We ran HSE06 with spin–orbit coupling on conduction-band electrons in tetragonal zinc indium tin phosphide (ZnIn₂SnP₄) (space group I4̄2m) and found that its Seebeck coefficient at 600 K (doping 1e+18 per cm³) is -301 μV/K, its Seebeck coefficient at 600 K (doping 1e+19 per cm³) is -138 μV/K and its Seebeck coefficient at 600 K (doping 1e+20 per cm³) is -93 μV/K.
We ran r2SCAN with spin–orbit coupling on valence-band holes in cubic ordered GaAs₀.₂₅P₀.₇₅ (space group P4̄3m) and found that its Seebeck coefficient at 600 K (doping 1e+18 per cm³) is 599 μV/K, its Seebeck coefficient at 600 K (doping 1e+19 per cm³) is 402 μV/K, its Seebeck coefficient at 600 K (doping 1e+20 per cm³) is 219 μV/K and its Seebeck coefficient at 600 K (doping 1e+21 per cm³) is 81 μV/K.
We ran HSE06 with spin–orbit coupling on valence-band holes in orthorhombic Sn(PO₄)F (space group Pnma) and found that its Seebeck coefficient at 600 K (doping 1e+18 per cm³) is 798 μV/K, its Seebeck coefficient at 600 K (doping 1e+19 per cm³) is 600 μV/K, its Seebeck coefficient at 600 K (doping 1e+20 per cm³) is 401 μV/K and its Seebeck coefficient at 600 K (doping 1e+21 per cm³) is 199 μV/K.
We ran HSE06 with spin–orbit coupling on valence-band holes in orthorhombic Ti₃O₃N₂ (space group Cmcm) and found that its Seebeck coefficient at 600 K (doping 1e+18 per cm³) is 570 μV/K, its Seebeck coefficient at 600 K (doping 1e+19 per cm³) is 374 μV/K, its Seebeck coefficient at 600 K (doping 1e+20 per cm³) is 189 μV/K and its Seebeck coefficient at 600 K (doping 1e+21 per cm³) is 72 μV/K.